formula & space group & method & result \\
\hline
orthorhombic Ca6 Pt1 Rh1 & Amm2 & r2SCAN+rVV10 & main component Vzz of the EFG tensor at Rh 2.24 ×10²¹ V/m²; electric field gradient asymmetry η at the rhodium nucleus 0.13 \\
orthorhombic Mo1 P2 V1 & Imm2 & r2SCAN & main component Vzz of the EFG tensor at V -0.76 ×10²¹ V/m²; electric field gradient asymmetry η at the vanadium nucleus 0.56; V quadrupolar coupling magnitude 0.955 MHz; V NQR frequency ν_NQR (highest line) 0.198 MHz; main component Vzz of the EFG tensor at Mo -2.05 ×10²¹ V/m²; electric field gradient asymmetry η at the molybdenum nucleus 0.85 \\
orthorhombic Cu1 In1 Po1 Se1 & I2_12_12_1 & r2SCAN+rVV10 & main component Vzz of the EFG tensor at Cu -2.26 ×10²¹ V/m²; electric field gradient asymmetry η at the copper nucleus 0.73; Cu quadrupolar coupling magnitude 12.0 MHz; Cu NQR frequency ν_NQR (highest line) 6.51 MHz; main component Vzz of the EFG tensor at In -3.94 ×10²¹ V/m²; electric field gradient asymmetry η at the indium nucleus 0.39 \\
La2Pt3AgGe4 & P-4m2 & r2SCAN & main component Vzz of the EFG tensor at La 2.92 ×10²¹ V/m²; electric field gradient asymmetry η at the lanthanum nucleus 0.83; La quadrupolar coupling magnitude 14.5 MHz; La NQR frequency ν_NQR (highest line) 2.89 MHz; main component Vzz of the EFG tensor at Ag -0.62 ×10²¹ V/m²; electric field gradient asymmetry η at the silver nucleus 0.00 \\
rhombohedral Mn3 S6 V1 & R3 & r2SCAN & main component Vzz of the EFG tensor at V -0.02 ×10²¹ V/m² \\
monoclinic As1 Ra1 Rb1 S4 & P2_1/m & r2SCAN+rVV10 & main component Vzz of the EFG tensor at As 3.83 ×10²¹ V/m²; electric field gradient asymmetry η at the arsenic nucleus 0.01; As quadrupolar coupling magnitude 28.8 MHz; As NQR frequency ν_NQR (highest line) 14.4 MHz \\
monoclinic Br8 La1 Pb2 Rb1 & P2/m & r2SCAN+rVV10 & main component Vzz of the EFG tensor at La -3.74 ×10²¹ V/m²; electric field gradient asymmetry η at the lanthanum nucleus 0.87; La quadrupolar coupling magnitude 18.6 MHz; La NQR frequency ν_NQR (highest line) 3.67 MHz \\
orthorhombic Ca1 Ge1 Ni2 & Pmmn & r2SCAN & main component Vzz of the EFG tensor at Ca -3.75 ×10²¹ V/m²; electric field gradient asymmetry η at the calcium nucleus 0.15; Ca quadrupolar coupling magnitude 3.70 MHz; Ca NQR frequency ν_NQR (highest line) 0.790 MHz; main component Vzz of the EFG tensor at Ni 4.40 ×10²¹ V/m²; electric field gradient asymmetry η at the nickel nucleus 0.34 \\